DFT results

La3Sc2Ge3 in P63/mcm / r2SCAN meta-GGA / mean Bader charge (La) 1.15 e / mean Bader charge (Sc) 1.36 e / mean Bader charge (Ge) -2.01 e
Zn₂Rh₉Fe in #123 / r2SCAN meta-GGA / nearest neighbours (Fe–Rh) 2.66 Å / nearest neighbours (Rh–Rh) 2.66 Å / nearest neighbours (Rh–Zn) 2.68 Å
V6Mo13N20 in P-31m / r2SCAN meta-GGA / bulk modulus 351 GPa
Y₃Sb₂Te in #164 / DFT (PBEsol) / theoretical band gap 0.00 eV
AlIn₇P₈ in #216 / r2SCAN meta-GGA / rms displacement along one axis (Al, 0 K) 5.3 pm / rms displacement along one axis (Al, 300 K) 9.1 pm / rms displacement along one axis (P, 0 K) 4.9 pm / rms displacement along one axis (P, 300 K) 9.1 pm / rms displacement along one axis (In, 0 K) 4.0 pm / rms displacement along one axis (In, 300 K) 9.8 pm
Pd₆Tl₃K₄Se₁₂I in #146 / HSE06 hybrid DFT / formation energy -0.67 eV per atom
GaTl₅I₆ in #12 / r²SCAN+rVV10 / volume 40.7 Å³ per atom
4H-SiC in #186, fluorine–carbon defect pair (Fᵢ–Cᵢ) / r2SCAN meta-GGA (remark: the host may rearrange around C_i–F_i(+1)) / metastable transition level above valence band (+2/+1) -0.18 eV
RhFe₂Sc₆ in #71 / r2SCAN meta-GGA / magnetic moment 0.00 μB per atom
m-ZrO₂, lanthanum–fluorine defect pair (La_{Zr}–F_{O}) / HSE06 hybrid DFT (remark: the host may rearrange around F_O–La_Zr(+2)) / net spin moment (charge +2) 2 μB
GaZn₂Pd₄Mg in #123 / MACE-MPA-0 (machine-learned potential) (remark: without LO-TO splitting) / highest zone-center phonon 254 cm⁻¹
Al₃AgCa₃Ge₂ in #189 / r2SCAN meta-GGA / electrons per atom (filled shells, Ag 4d) 9.7 / band centre from the Fermi level (filled shells, Ag 4d) -5.77 eV / electrons per atom (filled shells, Al 3p) 2.5 / band centre from the Fermi level (filled shells, Al 3p) -3.13 eV / electrons per atom (filled shells, Ge 4s) 1.5 / band centre from the Fermi level (filled shells, Ge 4s) -8.61 eV